## Co6MgScTi4 [I4/mmm, tetragonal]
PBEsol+DMFT results
electronic heat capacity coefficient γ: 39.54 mJ/(mol K²)